Computed values

We ran DFT-r2SCAN on monoclinic ZnSrSb3 (C2/m) and found that its E_form is -0.55 eV per atom.
We ran AM05 on monoclinic Mn3MgSeTe3 (C2) and found that its E_form is -0.15 eV per atom.
We ran HSE06+D3(BJ) on trigonal WTiS2Te2 (P3m1) and found that its E_form is -0.78 eV per atom.
When tetragonal CuPd2Mg (P4/mmm) is calculated with DFT-HSE06, the E_form is -0.60 eV per atom.
When trigonal BiKTeO6 (P312) is calculated with DFT-r2SCAN, the E_form is -1.21 eV per atom.
We ran r2SCAN+rVV10 on hexagonal Cu3BrCl3 (P6_3/m) and found that its E_form is -0.61 eV per atom.
When NaLa2Se3 (P-3m1) is calculated with DFT-HSE06 (remark: doubtful: it includes the strain energy of another functional's geometry), the E_form is -2.03 eV per atom.
When trigonal cesium hexachlorotitanate (P-3m1) is calculated with WC (remark: doubtful: it includes the strain energy of another functional's geometry), the E_form is -1.91 eV per atom. As measured, Cs2TiCl6 (Fm-3m) has a formation enthalpy of -2.069 eV/atom.
We ran DFT-PBEsol on Nb2Ru (I4/mmm) and found that its E_form is -0.17 eV per atom.
We ran DFT-r2SCAN on orthorhombic ZnMgLa (Pmma) and found that its E_form is -0.22 eV per atom.
We ran LAK on β-potassium borohydride and found that its E_form is -0.50 eV per atom. In the lab, KBH4 (Fm-3m) shows a formation enthalpy of -227.4 kJ/mol (298 K).
When KInThBr6 (P-31c) is calculated with r2SCAN+rVV10, the E_form is -1.67 eV per atom.
When trigonal AlIn2NAs2 (P3m1) is calculated with SevenNet-l3i5 (machine-learned potential), the E_form is -0.17 eV per atom.
When LaPt4Si12 (Im-3) is calculated with DFT-r2SCAN, the E_form is -0.47 eV per atom.
We ran DFT-HSE06 on Mg2Cd2ZnTe5 (R3m) and found that its E_form is -0.77 eV per atom.
When tetragonal CoLaGe (P4/nmm) is calculated with revTPSS, the E_form is -0.66 eV per atom.
When cubic Cu5Sc (F-43m) is calculated with DFT-r2SCAN, the E_form is -0.17 eV per atom.
When rhombohedral Ga3In5NAs7 (R3) is calculated with DFT-r2SCAN, the E_form is -0.15 eV per atom.
When orthorhombic ordered In0.5Al0.5S (Ima2) is calculated with DFT-PBEsol, the E_form is -0.79 eV per atom.
When LiB2PO6 (C2/c) is calculated with DFT-r2SCAN, the E_form is -2.49 eV per atom.
We ran DFT-r2SCAN on trigonal Ga2InN2Sb (P3m1) (remark: doubtful: it includes the strain energy of another functional's geometry) and found that its E_form is 0.00 eV per atom.
We ran rVV10 on LiTlO (Pmmn) and found that its E_form is -1.34 eV per atom.
When orthorhombic strontium zinc oxide (Cmcm) is calculated with WC (remark: doubtful: it includes the strain energy of another functional's geometry), the E_form is -2.15 eV per atom.
When orthorhombic AuGdO3 (Pbcm) is calculated with DFT-r2SCAN, the E_form is -2.04 eV per atom.
We ran DFT-r2SCAN on orthorhombic Pt3RhFe2 (Cmmm) and found that its E_form is -0.28 eV per atom.
When trigonal ordered Rb0.5K2.5P (P3m1) is calculated with PBEsol+D3(BJ), the E_form is -0.28 eV per atom.
We ran DFT-HSE06 on tetragonal WTaSi4 (P4/nmm) (remark: doubtful: it includes the strain energy of another functional's geometry) and found that its E_form is -0.41 eV per atom.
We ran r2SCAN+rVV10 on hexagonal titanium arsenide (P6_3/mmc) and found that its E_form is -1.09 eV per atom.
When tetragonal ZnPdTi (P4/nmm) is calculated with DFT-r2SCAN, the E_form is -0.47 eV per atom.
We ran r2SCAN+rVV10 on hexagonal AuBaSb (P6_3/mmc) and found that its E_form is -1.06 eV per atom.
When rhombohedral RhAcH6 (R-3m) is calculated with DFT-r2SCAN, the E_form is -0.57 eV per atom.
When cubic Al8Cu23Hf (Fm-3m) is calculated with DFT-r2SCAN, the E_form is -0.15 eV per atom.